DFT results

compound & space group & theory & plasma frequency [eV] & rms Fermi velocity [×10⁵ m/s] & resistivity times mean free path [×10⁻¹⁶ Ω m²] & lowest plasma frequency [eV] & highest plasma frequency [eV] & resistivity times mean free path along best axis [×10⁻¹⁶ Ω m²] \\
\hline
Sr$_{3}$Pd & No. 63 & r2SCAN+rVV10 & 2.00 & 3.67 & 48.8 & 1.53 & 2.24 & 40.3 \\
CoPt9In2 & P4/mmm & r2SCAN meta-GGA & 4.39 & 3.86 & 10.9 & 3.47 & 4.78 & 9.33 \\
Ho$_{2}$Ru$_{3}$Ge$_{5}$ & No. 72 & r2SCAN meta-GGA & 1.47 & 3.43 & 84.6 & 0.79 & 1.95 & 52.1 \\
Ce$_{2}$Fe$_{17}$N$_{3}$ & No. 166 & r2SCAN meta-GGA & 1.76 & 1.81 & 34.3 & 1.59 & 2.07 & 29.2 \\
Ba$_{2}$Mg$_{6}$In & No. 12 & r2SCAN meta-GGA & 3.31 & 4.81 & 23.4 & 3.21 & 3.43 & 21.2 \\
Y5Sc4Pd4 & I4/m & r2SCAN meta-GGA & 1.43 & 1.40 & 36.9 & 0.90 & 2.12 & 17.6 \\
BaCu$_{5}$In & No. 119 & r2SCAN meta-GGA & 4.32 & 6.30 & 17.8 & 4.21 & 4.37 & 17.4 \\
SrPdCuSi$_{2}$ & No. 119 & r2SCAN meta-GGA & 5.39 & 6.79 & 12.3 & 5.12 & 5.90 & 10.7 \\
ZrOsP & No. 62 & r2SCAN meta-GGA & 2.98 & 3.06 & 18.7 & 2.61 & 3.52 & 14.8 \\
Ba3YMnS6 & R-3c & r2SCAN+rVV10 & 1.06 & 1.93 & 85.5 & 1.02 & 1.08 & 83.1 \\
Gd3IrGa2AlGe2 & Amm2 & r2SCAN meta-GGA & 2.46 & 4.58 & 39.0 & 2.36 & 2.60 & 30.9 \\
Fe3IrP2 & Pmc21 & r2SCAN meta-GGA & 0.81 & 1.24 & 99.6 & 0.74 & 0.92 & 84.1 \\
YAg2Zn10 & Fmmm & r2SCAN meta-GGA & 5.70 & 7.53 & 12.3 & 5.36 & 6.19 & 11.8 \\
RhIr$_{2}$Zn$_{8}$ & No. 71 & r2SCAN meta-GGA & 4.53 & 6.31 & 15.9 & 3.02 & 6.07 & 8.58 \\
Nb7S8 & P3m1 & r2SCAN meta-GGA & 1.65 & 1.71 & 34.2 & 1.47 & 1.73 & 30.6 \\
CaHfNi$_{4}$Si$_{4}$ & No. 123 & r2SCAN meta-GGA & 4.69 & 4.89 & 11.5 & 4.55 & 4.97 & 10.9 \\
Zr6RhS2 & Pnnm & r2SCAN meta-GGA & 2.48 & 2.55 & 23.2 & 1.22 & 3.86 & 10.7 \\
HfZrCo$_{2}$ & No. 123 & r2SCAN meta-GGA & 4.67 & 5.45 & 12.8 & 4.55 & 4.73 & 12.4 \\
CaCo$_{4}$Sn$_{4}$Ge$_{2}$ & No. 121 & r2SCAN meta-GGA & 2.70 & 3.40 & 24.5 & 2.11 & 2.96 & 20.9 \\
Ag$_{5}$Au$_{4}$Al & No. 2 & r2SCAN meta-GGA & 7.06 & 11.1 & 11.4 & 6.53 & 7.70 & 9.89 \\
CaIn$_{2}$Bi$_{2}$ & No. 63 & r2SCAN+rVV10 & 4.97 & 8.13 & 17.7 & 2.83 & 5.77 & 13.5 \\
MgZr4 & I4/m & r2SCAN meta-GGA & 2.92 & 2.78 & 17.4 & 2.83 & 3.08 & 15.3 \\
Ti$_{8}$CO$_{4}$ & No. 115 & r2SCAN meta-GGA & 2.23 & 1.72 & 19.4 & 2.21 & 2.26 & 19.1 \\
IrS$_{4}$ & No. 14 & r2SCAN+rVV10 & 2.62 & 3.26 & 25.0 & 1.36 & 3.51 & 14.4 \\
Ti$_{3}$Fe$_{4}$Si$_{4}$ & No. 71 & r2SCAN meta-GGA & 2.33 & 2.23 & 22.3 & 1.97 & 2.50 & 19.9 \\
Ca$_{2}$Pt$_{4}$InAl$_{3}$ & No. 115 & r2SCAN meta-GGA & 4.85 & 6.48 & 14.3 & 3.66 & 5.35 & 11.5 \\
WAl$_{4}$ & No. 8 & r2SCAN meta-GGA & 2.24 & 3.03 & 34.5 & 1.32 & 3.02 & 20.3 \\
SrAu$_{2}$In & No. 166 & r2SCAN meta-GGA & 6.44 & 9.77 & 12.1 & 4.20 & 7.31 & 9.89 \\
FeIr2Ge4 & C2/m & r2SCAN meta-GGA & 3.27 & 4.67 & 23.1 & 1.86 & 4.49 & 12.5 \\
SrMg$_{2}$Pt$_{3}$ & No. 191 & r2SCAN meta-GGA & 5.32 & 7.33 & 13.4 & 4.30 & 6.93 & 9.01 \\
Fe$_{7}$Ir & No. 139 & r2SCAN meta-GGA & 4.35 & 3.85 & 12.4 & 4.24 & 4.57 & 12.3 \\
Zr$_{6}$SiBi$_{2}$ & No. 189 & r2SCAN meta-GGA & 1.80 & 3.02 & 48.1 & 1.78 & 1.85 & 44.4 \\